Simulation summary

* monoclinic Na2Cu2Se3 (space group C2/m, No. 12): r2SCAN optical reflectivity R at 450 nm 12 %, optical reflectivity R at 550 nm 14 %, optical reflectivity R at 633 nm 23 %, optical reflectivity R at 650 nm 26 %
* ScFe2Ge2 (space group I4/mmm): r2SCAN optical reflectivity R at 450 nm 43 %, optical reflectivity R at 550 nm 48 %, optical reflectivity R at 633 nm 54 %, optical reflectivity R at 650 nm 54 %
* orthorhombic BaSr2In4 (space group Immm, No. 71): r2SCAN optical reflectivity R at 450 nm 50 %, optical reflectivity R at 550 nm 55 %, optical reflectivity R at 633 nm 59 %, optical reflectivity R at 650 nm 59 %
* rhombohedral Ca2Pt6ZnB (space group R-3m, No. 166): r2SCAN optical reflectivity R at 450 nm 54 %, optical reflectivity R at 550 nm 52 %, optical reflectivity R at 633 nm 56 %, optical reflectivity R at 650 nm 56 %
* SrCaSi2 (space group Amm2): r2SCAN optical reflectivity R at 450 nm 38 %, optical reflectivity R at 550 nm 40 %, optical reflectivity R at 633 nm 34 %, optical reflectivity R at 650 nm 33 %
* rhombohedral MgIn3Sn3 (space group R-3, No. 148): r2SCAN optical reflectivity R at 450 nm 88 %, optical reflectivity R at 550 nm 87 %, optical reflectivity R at 633 nm 87 %, optical reflectivity R at 650 nm 87 %
* tetragonal Cu5SeS2 (space group I4/mmm, No. 139): r²SCAN+rVV10 optical reflectivity R at 450 nm 38 %, optical reflectivity R at 550 nm 33 %, optical reflectivity R at 633 nm 33 %, optical reflectivity R at 650 nm 33 %
* cubic Laves phase ZrCo2: r2SCAN optical reflectivity R at 450 nm 60 %, optical reflectivity R at 550 nm 59 %, optical reflectivity R at 633 nm 62 %, optical reflectivity R at 650 nm 62 %
* orthorhombic Sr7Sn3O2 (space group Cmmm, No. 65): r2SCAN optical reflectivity R at 450 nm 33 %, optical reflectivity R at 550 nm 39 %, optical reflectivity R at 633 nm 36 %, optical reflectivity R at 650 nm 36 %
* tetragonal La2Ag3AuZn4 (space group P-4m2, No. 115): r2SCAN optical reflectivity R at 450 nm 63 %, optical reflectivity R at 550 nm 69 %, optical reflectivity R at 633 nm 66 %, optical reflectivity R at 650 nm 67 %
* triclinic Ba2In2Sb2P (space group P-1, No. 2): r²SCAN+rVV10 optical reflectivity R at 450 nm 47 %, optical reflectivity R at 550 nm 46 %, optical reflectivity R at 633 nm 45 %, optical reflectivity R at 650 nm 45 %
* Cu3Co4O12 (space group Im-3): r²SCAN+U optical reflectivity R at 450 nm 34 %, optical reflectivity R at 550 nm 35 %, optical reflectivity R at 633 nm 34 %, optical reflectivity R at 650 nm 34 %
* tetragonal Y2PtCu3Ga4 (space group P-4m2, No. 115): r2SCAN optical reflectivity R at 450 nm 46 %, optical reflectivity R at 550 nm 55 %, optical reflectivity R at 633 nm 68 %, optical reflectivity R at 650 nm 69 %
* orthorhombic CaLaPtAu (space group Amm2, No. 38): r2SCAN optical reflectivity R at 450 nm 43 %, optical reflectivity R at 550 nm 38 %, optical reflectivity R at 633 nm 34 %, optical reflectivity R at 650 nm 38 %
* orthorhombic ScNiIr (space group Imma, No. 74): r2SCAN optical reflectivity R at 450 nm 62 %, optical reflectivity R at 550 nm 64 %, optical reflectivity R at 633 nm 65 %, optical reflectivity R at 650 nm 64 %
* tetragonal La2Pd2Ag (space group P4/mbm, No. 127): r2SCAN optical reflectivity R at 450 nm 40 %, optical reflectivity R at 550 nm 49 %, optical reflectivity R at 633 nm 55 %, optical reflectivity R at 650 nm 56 %
* hexagonal Zr6CoSb2 (space group P-62m, No. 189): r2SCAN optical reflectivity R at 450 nm 45 %, optical reflectivity R at 550 nm 53 %, optical reflectivity R at 633 nm 52 %, optical reflectivity R at 650 nm 52 %
* orthorhombic Zr2TeSe2 (space group Immm, No. 71): r²SCAN+rVV10 optical reflectivity R at 450 nm 36 %, optical reflectivity R at 550 nm 43 %, optical reflectivity R at 633 nm 41 %, optical reflectivity R at 650 nm 39 %
* tetragonal IrGaAl4 (space group I4_1/amd, No. 141): r2SCAN optical reflectivity R at 450 nm 48 %, optical reflectivity R at 550 nm 39 %, optical reflectivity R at 633 nm 43 %, optical reflectivity R at 650 nm 47 %
* tetragonal Sc3Ni2Au (space group P4/mmm, No. 123): r2SCAN optical reflectivity R at 450 nm 35 %, optical reflectivity R at 550 nm 32 %, optical reflectivity R at 633 nm 39 %, optical reflectivity R at 650 nm 42 %
* monoclinic Th6C3N2H (space group C2/m, No. 12): r2SCAN optical reflectivity R at 450 nm 32 %, optical reflectivity R at 550 nm 33 %, optical reflectivity R at 633 nm 33 %, optical reflectivity R at 650 nm 34 %
* rhombohedral InHf4S8 (space group R-3m, No. 166): r²SCAN+rVV10 optical reflectivity R at 450 nm 34 %, optical reflectivity R at 550 nm 25 %, optical reflectivity R at 633 nm 23 %, optical reflectivity R at 650 nm 23 %
* orthorhombic Zr6ZnGa5 (space group Immm, No. 71): r2SCAN optical reflectivity R at 450 nm 46 %, optical reflectivity R at 550 nm 49 %, optical reflectivity R at 633 nm 52 %, optical reflectivity R at 650 nm 52 %
* Ba4Mg3In (space group P4/mmm): r2SCAN optical reflectivity R at 450 nm 54 %, optical reflectivity R at 550 nm 57 %, optical reflectivity R at 633 nm 52 %, optical reflectivity R at 650 nm 51 %